Simulation summary

Fm-3m ScSe(100) on P4/nmm WO3(001) / r²SCAN+rVV10 with HSE06 band edges (remark: this method failed a lab check: a barrier's change between two metals on one substrate) / n-SBH -0.815 eV / p-SBH 2.48 eV
NiSi₂(111)/TeO₂(110) stack / r²SCAN+rVV10 with HSE06 band edges (remark: this method failed a lab check: a barrier's change between two metals on one substrate) / n-SBH 1.76 eV / p-SBH 2.36 eV